r²SCAN+rVV10 with HSE06 band edges predicts that P63/mmc Mg(10-10) on I4/m Ga2Te5(101), fit 4 (remark: this method failed a lab check: a barrier's change between two metals on one substrate) has an electron barrier of 0.578 eV and a hole barrier of 0.917 eV. r²SCAN with HSE06 band edges predicts that Nb incorporated on the Sn sublattice (NbSn) in alpha-PbO2-type SnO2 (space group Pbcn) (remark: further charges may be stable) has a transition level above valence band (+1/0) of 3.11 eV and a transition level below conduction band (+1/0) of 0.02 eV. DFT-r2SCAN gives Y11FeF36 (space group P1) a volume of 11.4 Å³ per atom. r²SCAN+U gives Mg2InMoO6 (space group P1) (300 K) a frequency below which heat is carried in 100 nm grains (50%) of 85 cm-1 and a frequency below which heat is carried in 100 nm grains (90%) of 234 cm-1. r²SCAN+rVV10 gives C38H18O12S2 (space group P-1) a nearest neighbours (C–H) of 1.08 Å, a nearest neighbours (C–O) of 1.36 Å, a nearest neighbours (C–C) of 1.38 Å and a nearest neighbours (O–S) of 1.46 Å. HSE06 with spin–orbit coupling gives AuSnAs (space group C2) a undoped conductivity over relaxation time (third, 300 K) of 0.039 ×10¹⁸ per Ω m s, a undoped conductivity over relaxation time (third, 600 K) of 0.43 ×10¹⁸ per Ω m s and a undoped conductivity over relaxation time (third, 900 K) of 1.4 ×10¹⁸ per Ω m s. DFT-r2SCAN predicts that Sc4TiN5 (space group I4/mmm) has a formation energy of -2.12 eV per atom. DFT-r2SCAN gives Sr2Au3Zn2 (space group Cmcm) a unscreened plasma energy of free electrons of 3.89 eV, a least unscreened plasma energy over polarisations of 3.84 eV, a lowest plasmon of 7.41 eV, a plasmonic quality −ε1/ε2 at 633 nm of 0.70, a sunlight absorbed by an opaque piece of 35 % and a daylight through a 10 nm film of 35 %. DFT-r2SCAN predicts that Mg2RuGe2 (space group C2/m) has an interband ε2 (0.5 eV) of 59, an interband ε2 (0.75 eV) of 37, an interband ε2 (1 eV) of 27, an interband ε2 (1.25 eV) of 21, an interband ε2 (1.5 eV) of 18 and an interband ε2 (2 eV) of 15. r²SCAN+D3(BJ)-ATM predicts that TiBi2 (010) (space group Fddd) (5.1 Å thin film) has a surface energy of 0.92 J/m². PBEsol+DMFT gives Pb incorporated on the Sn sublattice (PbSn) (site 2 of 3) in LuMn6Sn6 (space group P6/mmm) (1-in-18 replacement) a largest lasting moment of a d shell in the paramagnet of 3.196 μB and a largest instantaneous moment of a d shell of 3.432 μB. DFT-r2SCAN gives CaLa3Pt2Si2 (space group Pm) a density of states within about 0.4 eV of the Fermi level of 0.681 states/eV per atom. DFT-r2SCAN predicts that BiCdS2Cl (space group Pnma) has a nearest neighbours (Bi–S) of 2.60 Å, a nearest neighbours (Cd–S) of 2.60 Å and a nearest neighbours (Cd–Cl) of 2.67 Å. r²SCAN+rVV10 predicts that Li2MgSn2Se4 (space group R3m) has a binding energy of a hydrogen-like donor of 0.6 meV, an orbital radius of a hydrogen-like donor of 157.1 Å and a static permittivity that screens a point charge of 74.2. DFT-r2SCAN predicts that CoIn (space group P6/mmm) has a nearest neighbours (Co–Co) of 2.60 Å and a nearest neighbours (Co–In) of 2.60 Å. r²SCAN+rVV10 with HSE06 band edges gives Se vacancy in BaYCuSe3 (space group Cmcm) (site 8f at 0 0.36 0.56, in the growth that favours it most) (remark: further charges may be stable) a formation energy with Fermi level at valence band top (charge +2) of 0.82 eV, a formation energy with Fermi level at valence band top (charge +1) of 1.74 eV and a formation energy with Fermi level at valence band top (charge 0) of 2.89 eV. r²SCAN+U predicts that LiU2O6 (space group Pnn2) has a mean Bader basin volume (Li) of 3.2 Å³, a mean Bader basin volume (U) of 15.2 Å³ and a mean Bader basin volume (O) of 15.8 Å³. DFT-r2SCAN predicts that MoNiGe (space group Pnma) has a unscreened plasma energy of free electrons of 2.02 eV, a least unscreened plasma energy over polarisations of 1.59 eV, a lowest plasmon of 21.41 eV, a sunlight absorbed by an opaque piece of 44 %, a daylight through a 10 nm film of 20 % and a width of hyperbolic range of 0.00 eV. r²SCAN+rVV10 gives Cs2CuCmCl6 (space group Fm-3m) an energy above hull of 25 meV/atom, a cohesive energy of 3.91 eV/atom, a density of 4.63 g/cm³, a net moment of 0.00 μB per formula unit and a formation energy with spin-orbit coupling of -2.127 eV/atom. DFT-r2SCAN gives Ca2AgAuP2 (space group P-6m2) a sunlight absorbed by an opaque piece of 61 %, a daylight through a 10 nm film of 24 %, a width of hyperbolic range of 0.00 eV and a mean interband ε2 from 800 to 2500 nm of 4.8. r²SCAN+rVV10 gives Ta8Tc (space group I4/mmm) a density of 16.39 g/cm³, an energy above competing phases of 22 meV/atom, a cohesive energy of 8.28 eV/atom and a states at Fermi level of 0.90 per eV per atom. DFT-r2SCAN predicts that Cs2Rb3IO6 (space group C2/m) has a distance to the next valence band of 0.00 eV. DFT-r2SCAN predicts that Sc4MgHf2 (space group R-3m) (remark: metallic, and in good metals electrons carry most of the heat) has a bulk over shear modulus of 1.58, a longitudinal sound speed of 4.64 km/s, a transverse sound speed of 2.72 km/s, a mean sound speed of 3.02 km/s, a Debye temperature of 312 K and a minimum lattice thermal conductivity of 0.68 W/(m K). r²SCAN+rVV10 predicts that CsRbCdSnTe4 (space group I222) has a lattice thermal conductivity in its best direction at 300 K by the Boltzmann equation in r2SCAN of 1.22 W/(m K). r²SCAN with the RPA's correction gives a neutral O vacancy defect (VO) in SrBAsO5 (space group P3_1) an energy of a vacancy of O with the RPA's correction of 2.48 eV. r²SCAN with spin–orbit coupling predicts that free carriers (electrons) in Sr2VN3 (space group C2/c) has a Seebeck coefficient at 900 K (doping 1e+18 per cm³) of -676 μV/K, a Seebeck coefficient at 900 K (doping 1e+19 per cm³) of -478 μV/K, a Seebeck coefficient at 900 K (doping 1e+20 per cm³) of -283 μV/K and a Seebeck coefficient at 900 K (doping 1e+21 per cm³) of -110 μV/K. DFT-r2SCAN gives Hf3Zr2Sn (space group Cmmm) a unscreened plasma energy of free electrons of 2.91 eV, a least unscreened plasma energy over polarisations of 2.38 eV, a lowest plasmon of 16.84 eV, a plasmonic quality −ε1/ε2 at 633 nm of 0.05, a sunlight absorbed by an opaque piece of 41 % and a daylight through a 10 nm film of 26 %. r²SCAN shifted to the HSE06 gap with spin–orbit coupling gives Tl4AtCl3 (space group Cmmm) a computed onset above band gap of 0.24 eV, an onset of direct absorption at 10 per μm of 2.81 eV, a direct absorption at 589 nm of 0.94 per μm and an efficiency of an ideal solar cell 0.5 μm thick by direct absorption of 18.7 %. r²SCAN+rVV10 and r²SCAN predicts that Ca2ZnBiAs (space group P21/m) has an electron Frohlich coupling of 0.718, an electron polaron binding of 16 meV, an electron polaron mass of 0.75 m_e, a hole Frohlich coupling of 0.397, a hole polaron binding of 9.0 meV and a hole polaron mass of 0.13 m_e. r²SCAN+rVV10 gives hexagonal antiperovskite LiBa3N (11-20) (top layer Ba, then LiBaN) a surface energy of 0.35 J/m². DFT-r2SCAN gives BaPd5Ge3 (space group Cmcm) a mean Bader charge (Ba) of 1.33 e, a mean Bader charge (Pd) of -0.38 e and a mean Bader charge (Ge) of 0.20 e. r²SCAN+rVV10 gives rock-salt LaN (space group Fm-3m) a formation energy of -1.58 eV per atom. When LaN (Fm-3m) is measured, the formation enthalpy is -301.5 kJ/mol (298 K).